| compound | space group | functional | remark | result |
|---|---|---|---|---|
| ScV$_2$O$_6$ | Cm | r²SCAN+U and HSE06 | signs depend on the cell's orientation | piezoelectric matrix element e$_{31}$ (stress-charge form) 0.63 C m⁻²; piezoelectric matrix element e$_{32}$ (stress-charge form) 1.17 C m⁻²; piezoelectric matrix element e$_{33}$ (stress-charge form) -0.12 C m⁻²; piezoelectric matrix element e$_{35}$ (stress-charge form) 0.17 C m⁻² |
| dicalcium aluminosilicate (Ca$_2$Al$_2$SiO$_7$) | P$\bar{4}$2$_1$m | r²SCAN | signs depend on the cell's orientation | piezoelectric matrix element e$_{14}$ (stress-charge form) 0.37 C m⁻²; piezoelectric matrix element e$_{36}$ (stress-charge form) 0.05 C m⁻² |